DFT results

We ran GGA-PBEsol on a neutral Bi interstitial in Cu6BiO8 (space group Fm-3m) (30-atom cell) and found that its density of states within about 0.4 eV of the Fermi level is 0.673 states/eV per atom.

We ran r2SCAN+rVV10 on C12H10Br2HgN2 (space group P-1) and found that its volume is 11.7 Å³/atom.

We ran r²SCAN on trigonal IrLaO6Sb (space group P312) and found that its energy of formation is -1.98 eV/atom.

We ran r2SCAN+rVV10 on orthorhombic ErISe (space group Pmmn) (absolute temperature 600 K) and found that its lattice thermal conductivity is 1.2 W/(m K), its isotopically pure lattice thermal conductivity is 1.2 W/(m K), its lattice thermal conductivity in 100 nm grains is 1.0 W/(m K), its lattice thermal diffusivity is 1.0 mm²/s, its isochoric heat capacity is 1.21 MJ/(m³ K) and its heat capacity weighted anharmonic linewidth percent of frequency is 3.5.

When Ho3Pt2Al4 (space group P-6) is calculated with GGA-PBEsol, the energy of formation is -0.93 eV/atom.

We ran PET-OMat-S (machine-learned potential) on BaPdSb (space group P63/mmc) (remark: without LO-TO splitting) and found that its top optical phonon is 174 cm-1.

We ran r2SCAN+rVV10 on trigonal F18Sb3Tl (space group P-3) and found that its vibrational free energy (50 K) is 55 meV/atom, its vibrational free energy (100 K) is 52 meV/atom, its vibrational free energy (200 K) is 38 meV/atom, its vibrational free energy (298 K) is 15 meV/atom, its vibrational free energy (600 K) is -92 meV/atom and its vibrational free energy (1000 K) is -291 meV/atom.

When a rhombohedral NbWZr7(10-10) slab (space group R3) is calculated with r²SCAN, the surface energy is 1.78 J/m2.

We ran HSE06 with spin–orbit coupling on MgZnSi2As4 (space group I-4) and found that its undoped Seebeck coefficient (900 K) is -280 μV/K.

When CdZnS2 (space group I-42d) is calculated with r2SCAN shifted to the HSE06 gap, the refractive index at long wavelengths is 2.29, the electronic permittivity is 5.27, the refractive index at 589 nm is 2.42, the birefringence at long wavelengths is 0.018, the birefringence at 589 nm is 0.020 and the onset of direct absorption at 1 per μm is 2.63 eV.

We ran r²SCAN on ScCoIrGa (space group F-43m) and found that its shear modulus is 71.2 GPa, its Young's modulus is 185 GPa, its Poisson ratio is 0.30, its density is 10.6 g/cm³, its hydrostatic bulk modulus is 157 GPa and its universal anisotropy index is 0.64.

When YHf (space group P-6m2) is calculated with r²SCAN, the states at the Fermi level per eV per atom of its element (Y 4d) is 1.09 and the states at the Fermi level per eV per atom of its element (Hf 5d) is 1.25.

We ran r²SCAN on triclinic MgAl2(PO4)2(OH)2·8H2O (space group P-1) and found that its electronic permittivity is 2.38, its ionic permittivity is 3.16, its refractive index is 1.54, its birefringence is 0.025, its reflectance below the gap is 0.046 and its electronic polarisability is 24.8 Å³ per formula unit. As measured, it has a refractive index of 1.543 (gordonite, at 589 nm).

When the (10-10) surface of LiF2H (space group R-3m) (5.2 Å film) is calculated with vdW-DF2, the surface ionization energy is 8.81 eV.

When rhombohedral BiInNi2O6 (space group R3) is calculated with r2SCAN+U, the mean on site force constant (Bi) is 424 N/m, the mean on site force constant (Ni) is 199 N/m, the mean on site force constant (In) is 247 N/m and the mean on site force constant (O) is 187 N/m.

When monoclinic AsLuP4 (space group P2_1/m) is calculated with r2SCAN shifted to the HSE06 gap, the calculated onset above band gap is 0.44 eV, the onset of direct absorption at 10 per μm is 2.15 eV, the direct absorption at 589 nm is 8.5 per μm and the efficiency of an ideal solar cell 0.5 μm thick by direct absorption is 17.5 %.

When a S_F center in rhombohedral AuFO (space group R-3) (chemical potential limit: equilibrium with host decomposition phases) is calculated with r2SCAN with HSE06 band edges, the formation energy with Fermi level at valence band top (charge +1) is 4.36 eV, the formation energy with Fermi level at valence band top (charge 0) is 5.70 eV and the formation energy with Fermi level at valence band top (charge -1) is 8.77 eV.

We ran r²SCAN on rhombohedral PS3Sc8Se4 (space group R-3m) and found that its resistivity times mean free path along worst axis is 29.7 ×10⁻¹⁶ Ω m².

When a V_I center in tetragonal IOTm (space group P4/nmm) (in the growth environment that most promotes this defect) is calculated with r2SCAN+rVV10 with HSE06 band edges, the formation energy with Fermi level at valence band top (charge +1) is -2.32 eV, the formation energy with Fermi level at valence band top (charge 0) is 0.94 eV and the formation energy with Fermi level at valence band top (charge -1) is 4.84 eV.

When MgRhGe (space group P4/nmm) is calculated with r²SCAN, the unscreened plasma energy of free electrons is 4.66 eV, the least unscreened plasma energy over polarisations is 4.60 eV, the lowest plasmon is 16.69 eV, the sunlight absorbed by an opaque piece is 47 %, the daylight through a 10 nm film is 28 % and the width of hyperbolic range is 0.00 eV.

We ran r2SCAN+U on monoclinic CsF6K2V (space group P2_1/c) and found that its energy above hull is 46 meV/atom and its density is 3.39 g/cm³.

When monoclinic PdSb4 (space group P2_1/c) is calculated with r2SCAN+rVV10, the resistivity times mean free path along worst axis is 27.7 ×10⁻¹⁶ Ω m².

We ran r²SCAN on Ba3SrF8 (space group I4/mmm) and found that its mean on site force constant (Ba) is 121 N/m, its mean on site force constant (Sr) is 109 N/m and its mean on site force constant (F) is 60 N/m.

We ran r²SCAN on Ti8Nb (space group I4/mmm) and found that its resistivity times mean free path along worst axis is 8.37 ×10⁻¹⁶ Ω m².